NiCO5 (P1), sheet, 2 layers by r2SCAN+rVV10 -> cleavage energy 0.39 J/m2
In3Bi2SbTe9 (No. 8), atomically thin sheet, 1L by rVV10 -> cleavage energy 0.42 J/m2
BiSrSe2F (No. 129), atomically thin sheet, 2-layer slab by r2SCAN+D3(BJ) -> cleavage energy 0.58 J/m2
VHfSe3Te (No. 8), atomically thin sheet, 1L by rVV10 -> cleavage energy 0.40 J/m2
ReTe2 (rhenium ditelluride) (No. 2), atomically thin sheet, 1L by HSE06+D3 -> cleavage energy 0.31 J/m2
Al2Mg2S3Te2 (No. 164), atomically thin sheet, 1L by r2SCAN+D3(BJ) -> cleavage energy 0.27 J/m2
PtSSe (C2/m), sheet, 2 layers by rVV10 -> cleavage energy 0.51 J/m2
GeBi2Se4 (R-3m), sheet, 2 layers by r2SCAN+rVV10 -> cleavage energy 0.31 J/m2